{"compound": "Ho₃NiPt₂Sn₃", "space_group": "P6̄2m", "method": "PBE", "remark": "4f moments left out", "net magnetization [μ_B/atom]": 0.00}
{"compound": "Ca₂Pb", "space_group": "P6₃/mmc", "method": "r2SCAN", "net magnetization [μ_B/atom]": 0.00}
{"compound": "NaMn2CrO6", "space_group": "P63/mcm", "method": "r2SCAN+rVV10", "remark": "the magnetic order is undecided", "net magnetization [μ_B/atom]": 0.00}
{"compound": "CdAsP", "space_group": "I2₁2₁2₁", "method": "r2SCAN+rVV10", "net magnetization [μ_B/atom]": 0.00}
{"compound": "Pt₂C₂O₂Cl₃", "space_group": "Cm", "method": "r2SCAN+D4", "net magnetization [μ_B/atom]": 0.00}
{"compound": "MgRh2Bi", "space_group": "Fm-3m", "method": "r2SCAN", "net magnetization [μ_B/atom]": 0.22}
{"compound": "Ga₂HfO₄", "space_group": "P2/m", "method": "r2SCAN", "net magnetization [μ_B/atom]": 0.00}
{"compound": "SbAsTe3", "space_group": "P31", "method": "r2SCAN+rVV10", "net magnetization [μ_B/atom]": 0.00}